First-principles data

Ba6Si2I3Cl in C2/m by r2SCAN+rVV10 => cell volume per atom 41.3 Å^3/atom
PdHfO4 in P2/c by DFT (r2SCAN) => cell volume per atom 11.4 Å^3/atom